Computed values

Q: What does r2SCAN give for Sc2S3 (Pnma)?
A: The ⟨q_Bader⟩(Sc) is 1.88 e and the ⟨q_Bader⟩(S) is -1.25 e.

Task: estimate the r2SCAN result for Ag₂P₂O₇ (C2/m, No. 12).
Answer: AFM ordering temperature (TN) 115 K, mean-field estimate of the ordering temperature 272 K, paramagnetic Curie–Weiss temperature -157 K, magnon bandwidth 203 meV, maximum spin wave speed c_max 78 km s⁻¹ and min. magnon speed 16 km s⁻¹

Task: estimate the r2SCAN result for Sn₄Ir₂Rh (R3̄m, No. 166).
Answer: absorption cross section per unit volume of a small sphere in water from 400 to 700 nm 16 μm²/μm³ and absorption cross section per unit volume of a small sphere in water from 700 to 1350 nm 6.5 μm²/μm³

Task: estimate the r2SCAN+rVV10 result for a-Ta₁₃.₇Zr₁₃.₇Y₄.₅O₆₈.₂ (remark: a learned potential made the glass).
Answer: density 6.64 g/cc